Computed values

GeSnO3 in R3m, No. 160 | LDA | unit cell volume (hexagonal axes, 15 atoms): 196.8 Å³
FrCs3I4 in Cmmm, No. 65 | r²SCAN | unit cell volume (Z = 2): 959.1 Å³
YbFe2Ge2 in I4/mmm | r²SCAN | unit cell volume (Z = 2): 165.6 Å³
CoTiO4 in I4_1md, No. 109 | r²SCAN+U | unit cell volume (24 atoms): 229.9 Å³
Sr3Hf2PbO9 in P-3m1 | PBEsol | unit cell volume (Z = 1): 212.2 Å³
K4BeP2 in R-3m, No. 166 | PET-OMat-S (machine-learned potential) | unit cell volume (hexagonal axes): 686.9 Å³ | number of atoms in the cell: 21
C4H8N2S4 in C2/m, No. 12 | HSE06+D3(BJ) | unit cell volume (36 atoms): 498.2 Å³
Ba3Ir in Cmcm, No. 63 | rev-vdW-DF2 | unit cell volume (16 atoms): 647.8 Å³
YGa2 in Cmcm, No. 63 | PET-OMAD-S (machine-learned potential) | unit cell volume: 246.8 Å³ | number of atoms in the cell: 12
Sb4Po4SeS in P2/m, No. 10 | r²SCAN+D4 | unit cell volume: 317.8 Å³ | number of formula units Z: 1
TlMnF6 in P-1, No. 2 | r²SCAN+U | unit cell volume (8 atoms): 111.5 Å³
Hf4PtSi5 in Cm, No. 8 | r²SCAN | unit cell volume (20 atoms): 329.8 Å³
La6Ni6P17 in I-43m, No. 217 | r²SCAN | unit cell volume (Z = 2): 1058 Å³ | volume per atom: 18.24 Å³
LiScS2 in P-3m1, No. 164 | PET-OMat-S+D3(BJ) (machine-learned potential) | unit cell volume (4 atoms): 68.42 Å³ | volume per atom: 17.10 Å³
Gd3S2F4 in I4/mmm, No. 139 | HSEsol | unit cell volume (18 atoms): 289.5 Å³
Ta2Ir2Al in P4/mbm | r²SCAN | unit cell volume (Z = 2): 168.6 Å³
LuAg4 in I4/m, No. 87 | r²SCAN | unit cell volume: 186.4 Å³ | number of atoms in the cell: 10 | volume per atom: 18.64 Å³
CdZnSiTe4 in I-4, No. 82 | r²SCAN | unit cell volume: 442.8 Å³ | number of atoms in the cell: 14
MnPtGa in F-43m | PET-OMat-S (machine-learned potential) (remark: not the ground state) | unit cell volume: 212.8 Å³ | number of formula units Z: 4 | volume per atom: 17.73 Å³
Sc2AuAg3 in P4mm, No. 99 | SevenNet-0 (machine-learned potential) | unit cell volume: 114.2 Å³ | number of atoms in the cell: 6
Ag2Nb4O11 in C2/m, No. 12 | SevenNet-0+D3(BJ) (machine-learned potential) | unit cell volume: 489.4 Å³ | number of formula units Z: 2
RbBiF4 in Cmc2_1, No. 36 | r²SCAN | unit cell volume: 513.4 Å³ | number of atoms in the cell: 24
Rb4H2O2BrCl in Pm | optPBE-vdW | unit cell volume: 257.6 Å³ | number of formula units Z: 1 | volume per atom: 25.76 Å³
MgLiSn in F-43m, No. 216 | PBEsol | unit cell volume (Z = 4): 255.2 Å³